Simulation summary

Within PBEsol, In2Al2As3Bi (Pm) is found to have a cell volume (8 atoms) of 220.3 Å³.
Within r²SCAN, Ba4FeIrO8 (Cmmm) is found to have a volume of the conventional unit cell of 436.0 Å³, a number of formula units Z of 2 and a volume per atom of 15.57 Å³.